Calculated properties

SmPm5N6 (space group No. 12) / r²SCAN shifted to the HSE06 gap (remark: 4f levels left out) / computed absorption onset energy minus bandgap 0.18 eV / optical absorption edge at 10 μm⁻¹ (direct transitions only) 0.83 eV / 589 nm absorption coefficient due to k-conserving transitions 24 per μm / theoretical maximum power conversion efficiency of a 0.5 μm thick solar cell from direct absorption 17.3 %
OsHBrCl6 (space group No. 1) / r²SCAN+rVV10 shifted to the HSE06 gap / computed absorption onset energy minus bandgap 0.03 eV / optical absorption edge at 10 μm⁻¹ (direct transitions only) 1.33 eV / 589 nm absorption coefficient due to k-conserving transitions 6.0 per μm / theoretical maximum power conversion efficiency of a 0.5 μm thick solar cell from direct absorption 32.4 %
FeTlBr2F (space group No. 123) / r²SCAN+U shifted to the HSE06 gap / computed absorption onset energy minus bandgap 1.02 eV / optical absorption edge at 10 μm⁻¹ (direct transitions only) 4.16 eV / 589 nm absorption coefficient due to k-conserving transitions 0.00 per μm / theoretical maximum power conversion efficiency of a 0.5 μm thick solar cell from direct absorption 1.6 %
V2ZrMnO6 (space group No. 1) / r²SCAN+U shifted to the HSE06 gap / computed absorption onset energy minus bandgap 0.03 eV / optical absorption edge at 10 μm⁻¹ (direct transitions only) 2.69 eV / 589 nm absorption coefficient due to k-conserving transitions 0.00 per μm / theoretical maximum power conversion efficiency of a 0.5 μm thick solar cell from direct absorption 12.2 %
CoAgF4 (space group No. 2) / r²SCAN+U shifted to the HSE06 gap / computed absorption onset energy minus bandgap 0.02 eV / optical absorption edge at 10 μm⁻¹ (direct transitions only) 2.09 eV
GaK2RbAs2 (space group No. 72) / r²SCAN+rVV10 shifted to the HSE06 gap / computed absorption onset energy minus bandgap 0.21 eV / optical absorption edge at 10 μm⁻¹ (direct transitions only) 2.06 eV / 589 nm absorption coefficient due to k-conserving transitions 14 per μm / theoretical maximum power conversion efficiency of a 0.5 μm thick solar cell from direct absorption 26.6 %
URb5O6 (space group No. 12) / r²SCAN shifted to the HSE06 gap / computed absorption onset energy minus bandgap 0.07 eV / optical absorption edge at 10 μm⁻¹ (direct transitions only) 1.07 eV / 589 nm absorption coefficient due to k-conserving transitions 0.36 per μm / theoretical maximum power conversion efficiency of a 0.5 μm thick solar cell from direct absorption 18.1 %
Ga2Mg2Se5 (space group No. 164) / r²SCAN+rVV10 shifted to the HSE06 gap / computed absorption onset energy minus bandgap 0.73 eV / optical absorption edge at 10 μm⁻¹ (direct transitions only) 3.20 eV / 589 nm absorption coefficient due to k-conserving transitions 0.97 per μm / theoretical maximum power conversion efficiency of a 0.5 μm thick solar cell from direct absorption 18.4 %
TiFrSe2 (space group No. 15) / r²SCAN+rVV10 shifted to the HSE06 gap / computed absorption onset energy minus bandgap 0.56 eV / optical absorption edge at 10 μm⁻¹ (direct transitions only) 3.10 eV / 589 nm absorption coefficient due to k-conserving transitions 0.40 per μm / theoretical maximum power conversion efficiency of a 0.5 μm thick solar cell from direct absorption 11.0 %
Sn3Ca2SrTe6 (space group No. 12) / r²SCAN+rVV10 shifted to the HSE06 gap / computed absorption onset energy minus bandgap 0.27 eV / optical absorption edge at 10 μm⁻¹ (direct transitions only) 2.18 eV / 589 nm absorption coefficient due to k-conserving transitions 7.3 per μm / theoretical maximum power conversion efficiency of a 0.5 μm thick solar cell from direct absorption 23.8 %
Cr2CaS4 (space group No. 74) / r²SCAN shifted to the HSE06 gap / computed absorption onset energy minus bandgap 0.35 eV / optical absorption edge at 10 μm⁻¹ (direct transitions only) 2.44 eV / 589 nm absorption coefficient due to k-conserving transitions 0.048 per μm / theoretical maximum power conversion efficiency of a 0.5 μm thick solar cell from direct absorption 15.4 %
CoCu2GdRa2O7 (space group No. 47) / r²SCAN+U shifted to the HSE06 gap / computed absorption onset energy minus bandgap 0.59 eV / optical absorption edge at 10 μm⁻¹ (direct transitions only) 2.43 eV / 589 nm absorption coefficient due to k-conserving transitions 0.11 per μm / theoretical maximum power conversion efficiency of a 0.5 μm thick solar cell from direct absorption 13.1 %
Cu2LaRa2TlO7 (space group No. 25) / r²SCAN shifted to the HSE06 gap / computed absorption onset energy minus bandgap 0.03 eV / optical absorption edge at 10 μm⁻¹ (direct transitions only) 2.88 eV / 589 nm absorption coefficient due to k-conserving transitions 0.00 per μm / theoretical maximum power conversion efficiency of a 0.5 μm thick solar cell from direct absorption 15.2 %
CoCrO4 (space group Cmcm) / r²SCAN+U shifted to the HSE06 gap / computed absorption onset energy minus bandgap 0.01 eV / optical absorption edge at 10 μm⁻¹ (direct transitions only) 2.98 eV / 589 nm absorption coefficient due to k-conserving transitions 0.00 per μm / theoretical maximum power conversion efficiency of a 0.5 μm thick solar cell from direct absorption 10.1 %
MoGaInO6 (space group No. 102) / r²SCAN shifted to the HSE06 gap / computed absorption onset energy minus bandgap 0.70 eV / optical absorption edge at 10 μm⁻¹ (direct transitions only) 3.52 eV / 589 nm absorption coefficient due to k-conserving transitions 0.00 per μm / theoretical maximum power conversion efficiency of a 0.5 μm thick solar cell from direct absorption 3.0 %
RbKPbBr4 (space group I4mm) / r²SCAN shifted to the HSE06 gap + spin-orbit coupling / computed absorption onset energy minus bandgap 0.00 eV / optical absorption edge at 10 μm⁻¹ (direct transitions only) 3.18 eV / 589 nm absorption coefficient due to k-conserving transitions 5.4 per μm / theoretical maximum power conversion efficiency of a 0.5 μm thick solar cell from direct absorption 25.2 %